DFT results

According to r2SCAN+rVV10, P63/mmc NiSb(10-10) on I-42d CuGaS2(110) (remark: this method failed a lab check: work of separation) has a work of interfacial separation of 0.78 J m-2.
At the r2SCAN+rVV10 level, the cubic YMg (100)/rhombohedral LaCuO2 (01-12) interface (remark: this method failed a lab check: work of separation) shows a work of interfacial separation of 1.50 J m-2.
According to r2SCAN+rVV10, the cubic ZnSe2 (110)/zircon-type HfSiO4 (101) interface has a work of interfacial separation of 0.592 J m-2, a closest atomic contact across the interface of 2.80 Å and an interface dipole Δ of -0.338 eV.
At the r2SCAN+rVV10 level, the cubic NaBr (110)/orthorhombic CaZrO3 (001) interface shows a work of interfacial separation of 0.900 J m-2, a closest atomic contact across the interface of 2.19 Å and an interface dipole Δ of -0.602 eV.
According to r2SCAN+rVV10, the orthorhombic AuSn4 (001)/cubic RbBr (100) interface (remark: this method failed a lab check: work of separation) has a work of interfacial separation of 0.21 J m-2.
At the r2SCAN+rVV10 level, the B1 HoN (100)/rhombohedral Al2O3 (0001) interface shows a work of interfacial separation of 1.91 J m-2, a closest atomic contact across the interface of 1.86 Å and an interface dipole Δ of 0.290 eV.
At the r2SCAN+rVV10 level, the monoclinic As2Se3 (010)/hexagonal WSe2 (0001) interface, coincidence cell 2 shows a work of interfacial separation of 0.287 J m-2, a closest atomic contact across the interface of 3.30 Å and an interface dipole Δ of 0.0310 eV.
According to r2SCAN+rVV10, the cubic CdF2 (110)/tetragonal MgF2 (110) interface has a work of interfacial separation of 0.848 J m-2, a closest atomic contact across the interface of 1.91 Å and an interface dipole Δ of -1.62 eV.